Computed values

Q: What does DFT (r2SCAN) give for RuPtBe2 (space group Fm-3m)?
A: The depth of absorption at 30.4 nm by TDDFT is 20.8 nm, the depth of absorption at 58.4 nm by TDDFT is 6.1 nm, the reflectance at 30.4 nm by TDDFT is 0.88 % and the reflectance at 58.4 nm by TDDFT is 24.7 %.